DFT results

FeTi(PO4)2 in P1 | r2SCAN+U shifted to the HSE06 gap | theoretical onset above band gap: 0.01 eV | direct absorption at 589 nm: 0.00 per μm | efficiency of an ideal solar cell 0.5 μm thick by direct absorption: 13.1 %